Calculated properties

Nb<sub>2</sub>CuAl [Pmmm, #47] | DFT (PBEsol) | volume of the unit cell (4 atoms) 61.78 Å³ | volume per atom 15.44 Å³